Calculations on Li4Al3Si3O12Cl in P-43n with DFT (r2SCAN) yield a S$_{vib}$ at 50 K of 16 J/(mol K), a S$_{vib}$ at 100 K of 71 J/(mol K), a S$_{vib}$ at 200 K of 212 J/(mol K), a S$_{vib}$ at 298 K of 343 J/(mol K), a S$_{vib}$ at 600 K of 653 J/(mol K) and a S$_{vib}$ at 1000 K of 922 J/(mol K).

With DFT (r2SCAN), we obtain for Sm$_{4}$N$_{2}$S$_{3}$ in C2/m a S$_{vib}$ at 50 K of 25.2 J/(mol K), a S$_{vib}$ at 100 K of 82.8 J/(mol K), a S$_{vib}$ at 200 K of 184.5 J/(mol K), a S$_{vib}$ at 298 K of 259.2 J/(mol K), a S$_{vib}$ at 600 K of 405.0 J/(mol K) and a S$_{vib}$ at 1000 K of 517.5 J/(mol K).

Calculations on ε-Fe2N-type W$_{2}$C with DFT (r2SCAN) yield a S$_{vib}$ at 50 K of 7.8 J/(mol K), a S$_{vib}$ at 100 K of 27.3 J/(mol K), a S$_{vib}$ at 200 K of 57.6 J/(mol K), a S$_{vib}$ at 298 K of 79.8 J/(mol K), a S$_{vib}$ at 600 K of 125.1 J/(mol K) and a S$_{vib}$ at 1000 K of 161.7 J/(mol K). When W2C (β) is measured, the standard entropy is 81.6 J/(mol K) (single crystal).

With r2SCAN+rVV10, we obtain for Bi$_{2}$Mg$_{2}$Eu in P$\bar{3}$m1 a S$_{vib}$ at 50 K of 39.5 J/(mol K), a S$_{vib}$ at 100 K of 92.0 J/(mol K), a S$_{vib}$ at 200 K of 165.0 J/(mol K), a S$_{vib}$ at 298 K of 211.5 J/(mol K), a S$_{vib}$ at 600 K of 297.0 J/(mol K) and a S$_{vib}$ at 1000 K of 360.0 J/(mol K).